Simulation summary

## Lu-Os-Zn compound Lu2Os3Zn [#194]
r2SCAN results
theoretical band gap Eg: 0.0 eV

## ZnHBr [#19]
G0W0 with spin-orbit coupling results
theoretical band gap Eg: 6.2 eV

## potassium gold zirconium telluride (K2Au2ZrTe4) [#12]
r²SCAN+rVV10 results
crystal density: 6.76 g/cm3
energy above the convex hull of competing phases: 58 meV per atom
cohesive energy (E_coh): 3.63 eV atom⁻¹
density of states at the Fermi level: 0.11 per eV per atom

## magnesium cadmium telluride (MgCd2Te3) [#119]
PBEsol results
B0: 40 GPa

## Rb2SiO3 [Cmcm]
r²SCAN, of the electrons alone, at long wavelengths results
optical refractive index: 1.576
linear birefringence: 0.031

## zinc hafnium niobium nitride (ZnHfNb2N4) [#58]
r2SCAN results
crystal density: 9.42 g/cm3
cohesive energy (E_coh): 6.24 eV atom⁻¹

## Hf2CB [#166]
PBEsol results
room-temperature resistivity: 10 μΩ·cm

## beryllium gallium selenide (BeGa2Se4) [#82], (100) surface
HSE06, with the vacuum from r²SCAN results
surface HSE06 ionization potential: 6.90 eV
E_vac − EC (HSE06): 4.08 eV